1. monoclinic NaAu(NO$_{3}$)$_{4}$ (#14): r2SCAN cell volume V (Z = 2) 480.2 Å³
2. rhombohedral NaLi$_{2}$SbBr$_{6}$ (#148): r2SCAN+D3(BJ)-ATM cell volume V (hexagonal axes) 832.6 Å³, number of atoms in the cell 30, volume per atom 27.75 Å³